Simulation summary

| compound | symmetry | case | method | ⟨δ⟩ relative to CaSnO3 or SnO2 [mm/s] |
|---|---|---|---|---|
| La4ZnSn3 | Pmm2 | 119Sn nuclear gamma resonance (NGR) spectrum | DFT-r2SCAN | 1.92 |
| PdAu2Sn6 | C2/m | 119Sn nuclear gamma resonance (NGR) spectrum | DFT-r2SCAN | 2.35 |